Computed values

r2SCAN meta-GGA run on HfZr2N (No. 36) finished: energy above the convex hull = 16 meV/atom, E_coh = 6.66 eV per atom, total DOS at the Fermi energy = 0.61 per eV per atom, band value of the electronic specific heat coefficient = 5.72 mJ/(mol K²), volumetric mass density = 8.69 g/cc, formation energy per atom including spin-orbit coupling = -1.030 eV per atom
r2SCAN meta-GGA run on Sr2Pd2Sn (No. 43) finished: energy above the convex hull = 0.0 meV/atom, E_coh = 3.80 eV per atom, total DOS at the Fermi energy = 0.09 per eV per atom, band value of the electronic specific heat coefficient = 1.05 mJ/(mol K²), volumetric mass density = 6.49 g/cc, formation energy per atom including spin-orbit coupling = -0.783 eV per atom
r2SCAN meta-GGA run on CaAlF6 (No. 225) finished: energy above the convex hull = 138 meV/atom, E_coh = 4.76 eV per atom, total DOS at the Fermi energy = 1.06 per eV per atom, band value of the electronic specific heat coefficient = 20.08 mJ/(mol K²), volumetric mass density = 2.29 g/cc
r2SCAN meta-GGA run on Sc2CrAl3 (No. 166) finished: energy above the convex hull = 0.0 meV/atom, E_coh = 4.18 eV per atom, total DOS at the Fermi energy = 0.66 per eV per atom, band value of the electronic specific heat coefficient = 9.30 mJ/(mol K²), volumetric mass density = 3.44 g/cc